Formula; Symmetry; Functional; Result
HfZrCu2Ga2; #164; DFT (PBEsol); cell volume V (6 atoms) 95.48 Å³
BaSrScNbO6; #8; r2SCAN+D3(BJ)-ATM; "cell volume V 269.8 Å³; number of formula units Z 2; volume per atom 13.49 Å³"
GdSiO; C2/m; r2SCANh; "cell volume V 213.5 Å³; number of atoms in the cell 12"
SrPtIn; #62; r2SCAN meta-GGA; cell volume V (12 atoms) 293.9 Å³
Mn3Cr5Fe3Si5; #160; MACE-MPA-0 (machine-learned potential); "cell volume V (hexagonal axes) 539.7 Å³; number of atoms in the cell 48"
Mn4Be3S6Se; R3m; r2SCAN meta-GGA; cell volume V (hexagonal axes, Z = 3) 806.7 Å³
ordered Ta0.5Nb0.5W3; #38; PET-OMAD-S (machine-learned potential); cell volume V (48 atoms) 772.5 Å³
Ca2ThS4; #65; PET-MAD-S 1.6 (machine-learned potential); "cell volume V (14 atoms) 387.2 Å³; volume per atom 27.65 Å³"
Mg2AuIn; Cmmm; PET-OMat-S (machine-learned potential); "cell volume V (8 atoms) 161.6 Å³; volume per atom 20.19 Å³"
ScHfIrCo; #216; PET-OMat-S (machine-learned potential); "cell volume V 265.3 Å³; number of atoms in the cell 16"
SrTaSbO6; #163; r2SCAN meta-GGA; cell volume V (Z = 2) 261.5 Å³
KTl2CrBr6; #148; r2SCAN+U+rVV10; cell volume V (hexagonal axes, Z = 3) 961.5 Å³